Calculated properties

[PET-OMAD-S (machine-learned potential)] tetragonal Ga₄AlP₅ (I-4m2, tetragonal): unit-cell volume = 403.6 Å³, number of formula units Z = 2, volume per atom = 20.18 Å³
[GFN1-xTB (tight binding)] beta-tin Si: unit-cell volume = 67.27 Å³, number of atoms in the cell = 4
[r2SCAN meta-GGA] monoclinic ZrTaC (C2/m, monoclinic): unit-cell volume = 184.4 Å³, number of formula units Z = 4
[GGA-PBEsol] monoclinic CoPtNi₂ (P2/m, monoclinic): unit-cell volume = 47.05 Å³, number of atoms in the cell = 4
[HSE06 hybrid DFT] CaCo2O6 (P-31m): unit-cell volume = 101.2 Å³, number of atoms in the cell = 9, volume per atom = 11.24 Å³
[r2SCAN meta-GGA] triclinic Sc₄Te₄Se (P-1, triclinic): unit-cell volume (9 atoms) = 239.2 Å³, volume per atom = 26.57 Å³
[r2SCAN meta-GGA] orthorhombic MgGaAlO₄ (Imma, orthorhombic): unit-cell volume (Z = 4) = 269.9 Å³
[GGA-PBEsol] Hf4PbGeAs6 (I-42m): unit-cell volume = 462.2 Å³, number of atoms in the cell = 24
[MACE-MPA-0 (machine-learned potential)] rhombohedral ScZnAlO₄ (R3m, rhombohedral): unit-cell volume (hexagonal axes) = 243.9 Å³, number of formula units Z = 3
[r2SCAN meta-GGA] Ta5Cu (P2/m): unit-cell volume (6 atoms) = 102.6 Å³
[r2SCAN+rVV10] monoclinic SrSn₂Br₆·5H₂O (C2/c, monoclinic): unit-cell volume = 1580 Å³, number of atoms in the cell = 96
[SevenNet-0 (machine-learned potential)] TiNbO4 (P-4m2): unit-cell volume = 62.59 Å³, number of formula units Z = 1